Calculated properties

We ran DFT (PBEsol) on hexagonal Pd2InTe (P-6m2) (wavelength: 633, thickness: 10) and found that its yellowness b* is 6, its chroma C* is 6.4, its share of sunlight that a flat surface absorbs is 41 %, its transmittance of daylight through a film 10 nm thick is 22 %, its width of the hyperbolic range of photon energy is 0.00 eV and its contrast of the reflectance between polarisations at 633 nm is 12 points.

When tetragonal La2PbSe (P4/mmm) (wavelength: 633, thickness: 10) is calculated with DFT (r2SCAN), the yellowness b* is 0.0, the chroma C* is 1, the share of sunlight that a flat surface absorbs is 61 %, the transmittance of daylight through a film 10 nm thick is 45 %, the width of the hyperbolic range of photon energy is 0.00 eV and the contrast of the reflectance between polarisations at 633 nm is 1 points.